r2SCAN gives KLiIn₂O₄ (space group Cmcm, No. 63) an energy above the hull (EAH) of 44 meV per atom, an atomization energy per atom of 4.16 eV atom⁻¹ and a crystal density of 5.58 g/cm³.
r2SCAN+rVV10 predicts that C₁₁H₁₁N₅O₇ (space group Cc, No. 9) has an energy above the hull (EAH) of 474 meV per atom, an atomization energy per atom of 4.72 eV atom⁻¹ and a crystal density of 1.69 g/cm³.
r2SCAN gives Cs₃AuGe₄ (space group Pmmn, No. 59) an energy above the hull (EAH) of 0.0 meV per atom, an atomization energy per atom of 2.97 eV atom⁻¹, a crystal density of 4.99 g/cm³ and a formation enthalpy with spin-orbit coupling of -0.345 eV atom⁻¹.
r2SCAN+rVV10 predicts that NaSr₂AcTe₄ (space group P2/m, No. 10) has an energy above the hull (EAH) of 19 meV per atom, an atomization energy per atom of 4.19 eV atom⁻¹, a crystal density of 5.29 g/cm³ and a formation enthalpy with spin-orbit coupling of -1.819 eV atom⁻¹.
r2SCAN predicts that barium zinc fluoride (BaZnF₄) (space group Pnma, No. 62) has an energy above the hull (EAH) of 8 meV per atom, an atomization energy per atom of 4.57 eV atom⁻¹ and a crystal density of 5.23 g/cm³.
r2SCAN+U+rVV10 predicts that KCuMnCl₆ (space group C2, No. 5) has an energy above the hull (EAH) of 45 meV per atom and a crystal density of 2.65 g/cm³.
r2SCAN predicts that Gd₂WO₆ (space group P2₁2₁2₁, No. 19) has an energy above the hull (EAH) of 8 meV per atom, an atomization energy per atom of 6.91 eV atom⁻¹, a crystal density of 8.15 g/cm³ and a formation enthalpy with spin-orbit coupling of -3.233 eV atom⁻¹. Experimentally, Gd2WO6 (C2/c) has a formation enthalpy of -2824 kJ/mol.
r2SCAN+rVV10 gives NaYTeSe (space group R3m, No. 160) an energy above the hull (EAH) of 16 meV per atom, an atomization energy per atom of 4.44 eV atom⁻¹, a crystal density of 4.71 g/cm³ and a formation enthalpy with spin-orbit coupling of -1.765 eV atom⁻¹.
r2SCAN gives Eu(SCN)2 (space group C2/c) an energy above the hull (EAH) of 199 meV per atom, an atomization energy per atom of 5.24 eV atom⁻¹ and a crystal density of 3.45 g/cm³.
r2SCAN gives Sr₂ZnUS₅ (space group Cmc2₁, No. 36) an energy above the hull (EAH) of 28 meV per atom, an atomization energy per atom of 4.72 eV atom⁻¹ and a crystal density of 4.88 g/cm³.
r2SCAN gives BaCaGe (space group Pnma, No. 62) an energy above the hull (EAH) of 0.0 meV per atom, an atomization energy per atom of 3.38 eV atom⁻¹ and a crystal density of 4.15 g/cm³.
r2SCAN+rVV10 gives BaCaZnTe₃ (space group Cmcm, No. 63) an energy above the hull (EAH) of 18 meV per atom, an atomization energy per atom of 3.78 eV atom⁻¹, a crystal density of 5.27 g/cm³ and a formation enthalpy with spin-orbit coupling of -1.499 eV atom⁻¹.
r2SCAN gives Na3MoO4F (space group Pnma) an energy above the hull (EAH) of 15 meV per atom, an atomization energy per atom of 4.73 eV atom⁻¹ and a crystal density of 3.10 g/cm³.
r2SCAN gives Ca₃Al₂ (space group P4₂/mnm, No. 136) an energy above the hull (EAH) of 18 meV per atom, an atomization energy per atom of 2.91 eV atom⁻¹ and a crystal density of 2.00 g/cm³. Experiment gives Ca3Al2 (amorphous) a density of 1.96 g/cm³.
r2SCAN gives BaMgHgF₆ (space group Imma, No. 74) an energy above the hull (EAH) of 38 meV per atom, an atomization energy per atom of 4.24 eV atom⁻¹, a crystal density of 6.01 g/cm³ and a formation enthalpy with spin-orbit coupling of -3.174 eV atom⁻¹.
r2SCAN gives Na₃Ca₄(PO₄)₃(TeO₃) (space group P6₃, No. 173) an energy above the hull (EAH) of 0.0 meV per atom, an atomization energy per atom of 5.30 eV atom⁻¹, a crystal density of 3.34 g/cm³ and a formation enthalpy with spin-orbit coupling of -2.732 eV atom⁻¹.
r2SCAN+rVV10 gives Ba3AlS4Br (space group Pnma) an energy above the hull (EAH) of 0.0 meV per atom, an atomization energy per atom of 4.95 eV atom⁻¹ and a crystal density of 4.27 g/cm³.
r2SCAN+rVV10 predicts that K₃Na₃CdCl₈ (space group R3̄m, No. 166) has an energy above the hull (EAH) of 26 meV per atom, an atomization energy per atom of 3.25 eV atom⁻¹ and a crystal density of 2.40 g/cm³.
r2SCAN+rVV10 gives RbGdHgSe3 (space group Cmcm) an energy above the hull (EAH) of 4 meV per atom, an atomization energy per atom of 3.75 eV atom⁻¹, a crystal density of 6.37 g/cm³ and a formation enthalpy with spin-orbit coupling of -1.427 eV atom⁻¹.
r2SCAN gives Rb₂Pb₂(CO₃)₃ (space group I2₁3, No. 199) an energy above the hull (EAH) of 0.0 meV per atom, an atomization energy per atom of 5.12 eV atom⁻¹, a crystal density of 5.22 g/cm³ and a formation enthalpy with spin-orbit coupling of -1.606 eV atom⁻¹.
r2SCAN gives CaGe(BO₃)₂ (space group R3̄, No. 148) an energy above the hull (EAH) of 6 meV per atom, an atomization energy per atom of 6.14 eV atom⁻¹ and a crystal density of 3.82 g/cm³.
r2SCAN predicts that Zn₃InGaO₆ (space group Cm, No. 8) has an energy above the hull (EAH) of 16 meV per atom, an atomization energy per atom of 4.22 eV atom⁻¹ and a crystal density of 6.11 g/cm³.
r2SCAN predicts that Ag₃PS₃ (space group P2₁/c, No. 14) has an energy above the hull (EAH) of 59 meV per atom, an atomization energy per atom of 3.15 eV atom⁻¹ and a crystal density of 5.06 g/cm³.
r2SCAN+U+rVV10 predicts that Ba₂MnBr₆ (space group P2₁/c, No. 14) has an energy above the hull (EAH) of 5 meV per atom and a crystal density of 4.66 g/cm³.